Compound  Functional  Remark  Result
P63/mmc BN(0001) on P3121 Te(10-10)  r²SCAN+rVV10  -  interface separation energy 0.258 J/m^2; minimum distance across the interface d_min 3.49 angstrom; interface dipole -0.189 eV
FeSe₂(101) deposited on GaAs(110)  r²SCAN+rVV10  -  interface separation energy 0.76 J/m^2; minimum distance across the interface d_min 2.40 angstrom; interface dipole 0.06 eV
W₅Si₃(100) deposited on Ta(100), coincidence cell 3  r²SCAN+rVV10  -  interface separation energy 3.72 J/m^2; minimum distance across the interface d_min 2.49 angstrom; work function of the film minus that of the substrate 0.482 eV
CaO(100) deposited on InSe(0001) (P6̄m2)  r²SCAN+rVV10  -  interface separation energy 0.353 J/m^2; minimum distance across the interface d_min 3.18 angstrom; interface dipole -0.291 eV
monoclinic HfZrO₄(102̄) [ferroelectric hafnia (210)] deposited on ScAl₃N₄(010) [wurtzite (11-20)]  r²SCAN+rVV10  -  interface separation energy 2.04 J/m^2; minimum distance across the interface d_min 1.80 angstrom; interface dipole 0.225 eV
P63/mmc VP(10-10) on Pm-3n W(100)  r²SCAN+rVV10  -  interface separation energy 4.21 J/m^2; minimum distance across the interface d_min 2.36 angstrom; work function of the film minus that of the substrate -0.30 eV
P212121 BaSiO3(001) on I-42d AgAlTe2(110)  r²SCAN+rVV10  -  interface separation energy 0.51 J/m^2; minimum distance across the interface d_min 1.75 angstrom; interface dipole -1.80 eV
LaMg(110) deposited on cubic ZnS(110)  r²SCAN+rVV10  this method failed a lab check: work of separation  interface separation energy 1.86 J/m^2
Li(110) bonded to MoC(101̄1) (tungsten carbide structure)  r²SCAN+rVV10  -  work of interfacial separation per unit area 1.98 J/m^2; min(W_sep, 2γ_metal) 1.10 J/m^2; wetting angle 0 degrees; interface spacing 1.87 angstrom
RbLaS₂(101̄4) deposited on BeO₂H₂(011)  r²SCAN+rVV10  -  interface separation energy 0.613 J/m^2; minimum distance across the interface d_min 2.19 angstrom; interface dipole -0.133 eV
SnF₄(001) deposited on GaO₂H(100)  r²SCAN+rVV10  -  interface separation energy 0.201 J/m^2; minimum distance across the interface d_min 2.27 angstrom; interface dipole 0.192 eV
BaSnO₃(110) deposited on cubic HfO₂(110)  r²SCAN+rVV10  -  interface separation energy 1.93 J/m^2; minimum distance across the interface d_min 1.99 angstrom; interface dipole 0.44 eV
P-3m1 ZrSe2(0001) on Pmc21 AlGaN2(110) [wurtzite (10-10)]  r²SCAN+rVV10  -  interface separation energy 0.490 J/m^2; minimum distance across the interface d_min 2.62 angstrom; interface dipole 0.0934 eV
P-31m Ta2N(11-2-1) on F-43m ZnTe(110)  r²SCAN+rVV10  this method failed a lab check: work of separation  interface separation energy 1.67 J/m^2
NiAs(101̄0) deposited on Sb₂AsS₂(201̄)  r²SCAN+rVV10  this method failed a lab check: work of separation  interface separation energy 0.457 J/m^2
Pt₂Ge(101̄0) deposited on CsF(110)  r²SCAN+rVV10  this method failed a lab check: work of separation  interface separation energy 0.54 J/m^2